MS1 predicts that orthorhombic AgSn (space group Cmmm) has a unit-cell volume of 279.8 Å³ and a number of atoms in the cell of 12.

DFT-PBE gives MgZnIn4O8 (space group F-43m) a unit cell volume (56 atoms) of 742.0 Å³.

DFT-r2SCAN predicts that monoclinic Mn5Si (space group C2/m) has a conventional cell volume of 164.2 Å³ and a number of formula units Z of 2.

DFT-PBEsol predicts that tetragonal TiNbCoSi2 (space group I-4m2) has a conventional cell volume (Z = 2) of 148.9 Å³.

r2SCAN+D3(BJ)-ATM gives trigonal Hf4SnS6Se4 (space group P3m1) a unit cell volume (Z = 1) of 358.3 Å³.

DFT-HSE06 predicts that rhombohedral Li6Hf2Zr5TiNi8In6Pb2 (space group R3m) has a unit cell volume (hexagonal axes) of 1459 Å³ and a number of formula units Z of 3.

DFT-PBEsol gives tetragonal Ba2WCuO6 (space group I4/mmm) a unit cell volume of 264.8 Å³, a number of formula units Z of 2 and a volume per atom of 13.24 Å³.

DFT-r2SCAN gives HfTiC2 (space group R-3m) a unit cell volume (hexagonal axes) of 136.0 Å³ and a number of atoms in the cell of 12.

r2SCAN+rVV10 predicts that tetragonal Mg3Hg2Se5 (space group I-4m2) has a volume of the conventional unit cell of 543.0 Å³ and a number of formula units Z of 2.

DFT-PBE predicts that orthorhombic ZnCd2S3 (space group Cmc21) has a conventional cell volume of 574.7 Å³, a number of atoms in the cell of 24 and a volume per atom of 23.95 Å³.

DFT-PBE predicts that rhombohedral La2Ag4ZnGa (space group R-3m) has a volume of the unit cell (hexagonal axes) of 549.1 Å³ and a number of atoms in the cell of 24.

DFT-PBEsol gives monoclinic VMo2GeSi5 (space group Cm) a volume of the conventional unit cell of 240.3 Å³, a number of formula units Z of 2 and a volume per atom of 13.35 Å³.